Simulation summary

With HSEsol, we obtain for monoclinic Cd32S8Se23Sn (Cm) an E_form of -0.68 eV/atom. Calculations on Fe4Ni15Zn (P4/mmm) with r²SCAN yield an E_form of -0.13 eV/atom. Calculations on trigonal Al5As4InP2 (P3m1) with r²SCAN yield an E_form of -0.60 eV/atom. With r²SCAN, we obtain for tetragonal Ru2Ti3Zn (P4/mmm) an E_form of -0.63 eV/atom. With SCAN+rVV10, we obtain for SrCaBi4O8 (Cm) (remark: doubtful: it includes the strain energy of another functional's geometry) an E_form of -1.82 eV/atom. Calculations on trigonal Ga2Ge2LaY (P-3m1) with BLYP (remark: doubtful: it includes the strain energy of another functional's geometry) yield an E_form of -0.49 eV/atom. With r²SCAN+U, we obtain for monoclinic BaF7VZn (P21/c) an E_form of -3.36 eV/atom. Calculations on monoclinic AgCl5CsPm (C2/c) with r²SCAN+rVV10 yield an E_form of -2.08 eV/atom. With r²SCAN, we obtain for hexagonal Ga3HfZr5 (P63/mcm) an E_form of -0.47 eV/atom. Calculations on orthorhombic Hf3Pd4Zn4 (Immm) with r²SCAN yield an E_form of -0.49 eV/atom. With r²SCAN, we obtain for orthorhombic AgCo3La2Si4 (C222) an E_form of -0.57 eV/atom. Calculations on tetragonal Au2BaInSn (I-4m2) with TM (remark: doubtful: it includes the strain energy of another functional's geometry) yield an E_form of -0.54 eV/atom. Calculations on Y2AuAl6Si4 (R-3m) with r²SCAN yield an E_form of -0.44 eV/atom. Calculations on DyAgGe (P-62m) with r²SCAN yield an E_form of -0.73 eV/atom. With HSE06, we obtain for chalcopyrite InLiSe2 an E_form of -1.01 eV/atom. With r²SCAN, we obtain for Ta2FeB2 (Immm) an E_form of -0.66 eV/atom.